Formula, Space group, Functional, Result
SnSiO4, F-43m, PBEsol, volume of the conventional unit cell 539.6 Å³; number of atoms in the cell 24
Cu3InAlBi3, P4/nmm, r²SCAN+rVV10, volume of the conventional unit cell 349.0 Å³; number of formula units Z 2; volume per atom 21.81 Å³
cubic Cs2HgF6 (cesium mercury fluoride), Fm-3m, PET-MAD-S 1.6 (machine-learned potential), volume of the conventional unit cell (Z = 4) 753.6 Å³
trigonal CaLaN (calcium lanthanum nitride), P3m1, r²SCAN+rVV10, volume of the conventional unit cell (Z = 1) 72.51 Å³
pyrite-type GeN2, Pa-3, r2SCAN, volume of the conventional unit cell (12 atoms) 102.7 Å³
trigonal Cd2AsCl, P3m1, PET-OMat-S (machine-learned potential), volume of the conventional unit cell (4 atoms) 124.9 Å³
BaF2, P4/nmm, PBEsol, volume of the conventional unit cell (Z = 2) 105.9 Å³
monoclinic Zr2CoP (zirconium cobalt phosphide), P21/m, r2SCAN, volume of the conventional unit cell 133.5 Å³; number of formula units Z 2; volume per atom 16.69 Å³
Ru2Rh, C2/c, LDA, volume of the conventional unit cell (12 atoms) 157.0 Å³; volume per atom 13.09 Å³
rhombohedral MgPb3SnS5 (magnesium lead tin sulfide), R3m, MACE-MPA-0 (machine-learned potential), "volume of the conventional unit cell (hexagonal axes, 30 atoms) 745.1 Å³"
C15 lanthanum dialuminide, -, r2SCAN, volume of the conventional unit cell (Z = 8) 536.4 Å³
tetragonal ZrMoO5 (zirconium molybdenum oxide), P4/nmm, rev-vdW-DF2, volume of the conventional unit cell (Z = 2) 202.6 Å³